Computed values

crystal & space group & method & result \\
\hline
Co2N (dicobalt nitride) & No. 58 & r²SCAN & compliance coefficient S11 (0 K) 6.53 1/TPa; compliance coefficient S22 (0 K) 5.43 1/TPa; compliance coefficient S33 (0 K) 4.61 1/TPa; compliance coefficient S12 (0 K) -2.75 1/TPa; compliance coefficient S13 (0 K) -1.67 1/TPa; compliance coefficient S23 (0 K) -1.12 1/TPa \\
SrGa2Se4 (strontium selenogallate) & No. 66 & r²SCAN+rVV10 & compliance coefficient S11 (0 K) 11.3 1/TPa; compliance coefficient S22 (0 K) 19.2 1/TPa; compliance coefficient S33 (0 K) 18.5 1/TPa; compliance coefficient S12 (0 K) -2.93 1/TPa; compliance coefficient S13 (0 K) -2.53 1/TPa; compliance coefficient S23 (0 K) -4.54 1/TPa \\
ZrSi2-type hafnium digermanide & - & r²SCAN & compliance coefficient S11 (0 K) 6.01 1/TPa; compliance coefficient S22 (0 K) 7.42 1/TPa; compliance coefficient S33 (0 K) 5.38 1/TPa; compliance coefficient S12 (0 K) -1.92 1/TPa; compliance coefficient S13 (0 K) -1.53 1/TPa; compliance coefficient S23 (0 K) -1.70 1/TPa \\
orthorhombic silicon(IV) selenide & - & r²SCAN+rVV10 & compliance coefficient S11 (0 K) 183 1/TPa; compliance coefficient S22 (0 K) 206.8 1/TPa; compliance coefficient S33 (0 K) 10.9 1/TPa; compliance coefficient S12 (0 K) -154.3 1/TPa; compliance coefficient S13 (0 K) 11.7 1/TPa; compliance coefficient S23 (0 K) -14.4 1/TPa \\
beta-trisilicon tetranitride & No. 176 & r²SCAN & elastic compliance sum S11 + S12 at 0 K 1.72 1/TPa; compliance coefficient S13 (0 K) -0.34 1/TPa; compliance coefficient S33 (0 K) 1.92 1/TPa \\
CrB-type yttrium monosilicide & - & r²SCAN & compliance coefficient S11 (0 K) 7.32 1/TPa; compliance coefficient S22 (0 K) 5.28 1/TPa; compliance coefficient S33 (0 K) 6.36 1/TPa; compliance coefficient S12 (0 K) -1.26 1/TPa; compliance coefficient S13 (0 K) -2.46 1/TPa; compliance coefficient S23 (0 K) -0.28 1/TPa \\